First-principles data

Mg2VO3 (Immm) (temperature: 300) was studied in Boltzmann equation in r2SCAN+U, where its mode-averaged phonon linewidth normalized by frequency at 300 K in r2SCAN with a Hubbard U correction equals 0.6 % and its proportion of κ_lat carried by intermode tunnelling at 300 K calculated with r2SCAN+U equals 0.80 %.